Calculated properties

formula & space group & theory & remark & total moment μ_tot [μB per formula unit] \\
\hline
W7Fe8RuSi8 & #216 & r²SCAN & - & 0.00 \\
Y2TiSiO7 & #6 & r²SCAN & - & 0.00 \\
FeCo4Al3 & P4/mmm & r²SCAN & - & 5.44 \\
TiAg2Zn4 & Cmmm & r²SCAN & - & 1.04 \\
CdSnBr4 & #12 & r2SCAN+rVV10 & - & 0.00 \\
Ti12ZnIn3 & P4/mmm & r²SCAN & - & 17.68 \\
Sr9LaNi5O20 & #79 & r2SCAN+U & - & 1.00 \\
La16Ni8O33 & #82 & r²SCAN & - & 0.00 \\
1T-ZrSe2 & #164 & r2SCAN+rVV10 & - & 0.00 \\
CaSiAs2S6 & R-3 & r²SCAN & - & 0.00 \\
Ca5Mn4FeO10 & #12 & r2SCAN+U & - & 0.00 \\
MgZnS2 & #33 & HSEsol & - & 0.00 \\
HfSnCl6 & #163 & r2SCAN+rVV10 & - & 0.00 \\
MnFe2Pd4Pt5 & #25 & LDA & another spin order may be lower & 12.61 \\
GeSe & #63 & r2SCAN+rVV10 & - & 0.00 \\
zinc blende MgSe & - & r2SCAN+rVV10 & - & 0.00 \\
Sc3Te & #63 & r²SCAN & - & 1.0 \\
KSrVO4 & #62 & r²SCAN & - & 0.00 \\
MnFe5Pt2 & #139 & optPBE-vdW & another spin order may be lower & 16.56 \\
Ag4TiSnS6 & P3 & r2SCAN+rVV10 & - & 0.00 \\
ErSbO4 & #2 & r²SCAN & 4f moments left out & 0.00 \\
ScTiAg4 & P4/mmm & rVV10 & other calculations of this phase find no net moment & 0.56 \\
K2RbErI6 & #146 & r2SCAN0 & another spin order may be lower & 3.0 \\
DyAsTe & #62 & r²SCAN & 4f moments left out & 0.00 \\